Calculated properties

At the HSE level, CaCoSn2 in P4/nmm (6 GPa) (remark: doubtful: the cells may be in different spin or electronic states, so their differences needn't come from the stated change) shows a volume per atom of 21 Å³/atom. According to HSE, Hg2Cd2S3Se in P4/mmm has a density of states N(E) averaged over approximately E_F ± 0.2 eV of 0.128 states/eV per atom. According to r²SCAN, amorphous Si85Ti10Sc5 oxide (remark: a learned potential made the glass) has a formation energy per atom (ΔE_f) of -2.970 eV/atom. At the HSE level, a substitutional Sb impurity at the Se site (Sb_Se) in Ba2TeSe2 in I4/mmm (remark: further charges may be stable) shows a transition level ε(3+/+) measured from the VBM of 0.40 eV, a transition level ε(3+/+) measured down from the CBM of 1.57 eV, a transition level ε(+/0) measured from the VBM of 0.50 eV, a transition level ε(+/0) measured down from the CBM of 1.47 eV, a transition level ε(0/-) measured from the VBM of 0.88 eV and a transition level ε(0/-) measured down from the CBM of 1.09 eV. According to r²SCAN+U, K2Co(SeO3)2 in C2/m has an EFG V_zz (K) of -1.28 ×10²¹ V/m², a quadrupole asymmetry parameter for potassium of 0.10, a K quadrupolar coupling constant C_Q (absolute value) of 1.87 MHz, a K NQR frequency ν_NQR (highest line) of 0.936 MHz, an EFG V_zz (Co) of 8.82 ×10²¹ V/m² and a quadrupole asymmetry parameter for cobalt of 0.68. According to r²SCAN, RbPbIO6 in P6322 has an average Bader charge of Rb of 0.92 e, an average Bader charge of Pb of 2.17 e, an average Bader charge of I of 3.56 e and an average Bader charge of O of -1.11 e. According to r²SCAN, AuGa2 in Fm-3m has an rms electron velocity at the Fermi level of 12.39 10⁵ m/s, a Drude plasma frequency for E ∥ a of 7.81 eV, a ħω_p,b of 7.81 eV and a plasma frequency ω_p along c of 7.81 eV. According to HSE12+SOC, Lu2OSeF2 in R-3m (-2% biaxial strain in the (11-20) plane) has a theoretical band-gap energy of 4.1 eV. At the r²SCAN level, NaCm(SeO4)2 in P-1 shows a density-of-states mass of conduction electrons of 0.54 m₀, an effective conduction band density of states (300 K) of 9.9e+18 per cm³, an E(next same-spin CB) − E(lowest CB) of 0.51 eV, a hole effective mass of 14 m₀, an effective hole mass for density of states calculations of 15 m₀ and a N_V (300 K) of 1.5e+21 per cm³. According to r²SCAN, Na6HfO5 in I4mm has a 5d-projected electron count per Hf site in the occupied bands of 1.9, a Hf 5d-band center vs. VBM (occupied states) of -2.43 eV, a 2p-projected electron count per O site in the occupied bands of 5.2 and an O 2p-band center vs. VBM (occupied states) of -1.48 eV. At the r²SCAN+rVV10 with HSE06 band edges level, an olivine-type Ca2GeO4(101)/tetragonal HgCdTe2(001) [zincblende (100)] junction shows a valence band offset of Ca2GeO4 with respect to HgCdTe2 of -1.96 eV and a conduction band offset of Ca2GeO4 with respect to HgCdTe2 of 3.06 eV. According to r²SCAN, Pt2PdAl in P4/mbm has a formation energy of -0.7 eV/atom. According to HSE, KTl2PuF6 in C2/m has a theoretical band-gap energy of 2.1 eV. At the r²SCAN level, Ti8CN7 in Fm-3m shows an absorption cross section per particle volume (C_abs/V) for a small sphere immersed in water, 400 to 700 nm of 37 μm²/μm³ and an absorption cross section per particle volume (C_abs/V) for a small sphere immersed in water, 700 to 1350 nm of 2.3 μm²/μm³. At the r²SCAN+rVV10 level, PtTe2S6 in C2/m shows a bandgap pressure coefficient α_P of -136 meV/GPa, a theoretical hydrostatic deformation potential of the gap (dE_g/dlnV) of 2.76 eV, a theoretical volume deformation potential of the minimum direct band gap of 3.14 eV and a bulk modulus of 20.2 GPa. According to r²SCAN+U, TiRuO4 in I4_1md has a bulk modulus B_0 of 249 GPa. At the r²SCAN level, Ba5Ga6O14 in Cmc2_1 (remark: signs depend on the cell's orientation) shows a Pockels tensor component r42 of 0.48 pm/V, a Pockels tensor component r33 of -0.41 pm/V, a Pockels tensor component r13 of -0.36 pm/V, a Pockels tensor component r51 of -0.36 pm/V and a Pockels tensor component r23 of -0.05 pm/V. At the r²SCAN+rVV10 shifted to the HSE06 gap level, C12H16Cl2N2Si in P-1 shows a threshold energy for direct absorption of 1 per micrometer of 4.56 eV, a theoretical blueshift of the absorption onset from the bandgap of 0.04 eV, a threshold energy for direct absorption of 10 per micrometer of 4.63 eV, a coefficient of direct absorption for 589 nm light of 0.00 per μm and an ideal solar conversion efficiency of a 0.5 micron thick PV cell without phonon-assisted absorption of 0.0 %. At the r²SCAN with HSE06 band edges level, a Si vacancy (V_Si) in La3AgSiSe7 in P6_3 (growth conditions most conducive to defect formation) shows a formation energy with the Fermi level at midgap of 1.96 eV. At the DSH level, CaTiN2 in P4/nmm (on the lattice of CaHfN2) shows a theoretical band-gap energy of 2.6 eV. According to r²SCAN+rVV10, tetragonal AlInAs2(112) [zincblende (110)] with a tetragonal CdSnP2(110) overlayer, fit 2 has an interfacial work of separation of 1.63 J m⁻², a minimum film–substrate interatomic distance of 2.35 Å and a dipole-induced energy shift at the interface of 0.07 eV. At the r²SCAN level, BaSrAl4 in F-43m shows a lattice constant a of 8.390 Å, a volumetric mass density of 3.743 g/cm³ and a mean nearest-neighbor separation of 3.136 Å. According to SOGGA, PbGe11Si2 in R3m (remark: doubtful: it includes the strain energy of another functional's geometry) has a formation energy of 0.1 eV/atom. According to r²SCAN+U, spinel CdFe2O4 in Fd-3m (at 600 K) has a cubic force at classical thermal amplitudes (% of harmonic) of 24, a percent of heat-carrying phonon scattering due to four-phonon processes of 10 and a percentage of lattice thermal conductivity from wave-like tunnelling of 14.